Computed values

formula, space group, method, result
YNbO4, P2/c, DFT-PBEsol, "orientationally averaged electronic relative permittivity εr,∞ 4.987; average linear CTE at 300 K 7.189 ×10⁻⁶ K⁻¹; mean Gruneisen parameter ⟨γ⟩ (300 K) 1.294; heat capacity Cp at 300 K 114.78 J/(mol K); S_298.15 108.84 J/(mol K); n∞ (orientational average) 2.233"
CaTa2O6, C2/m, DFT-PBEsol, "orientationally averaged electronic relative permittivity εr,∞ 4.028; average linear CTE at 300 K 4.858 ×10⁻⁶ K⁻¹; mean Gruneisen parameter ⟨γ⟩ (300 K) 0.629; heat capacity Cp at 300 K 171.27 J/(mol K); S_298.15 185.67 J/(mol K); n∞ (orientational average) 2.007"
Mg3BeSe4, P-43m, DFT-PBEsol, "orientationally averaged electronic relative permittivity εr,∞ 5.177; average linear CTE at 300 K 6.102 ×10⁻⁶ K⁻¹; mean Gruneisen parameter ⟨γ⟩ (300 K) 0.630; heat capacity Cp at 300 K 179.76 J/(mol K); S_298.15 243.76 J/(mol K); n∞ (orientational average) 2.275"
SnPbTi2O6, I4mm, DFT-PBEsol, "orientationally averaged electronic relative permittivity εr,∞ 6.925; heat capacity Cp at 300 K 202.5 J/(mol K); S_298.15 241.8 J/(mol K); n∞ (orientational average) 2.632"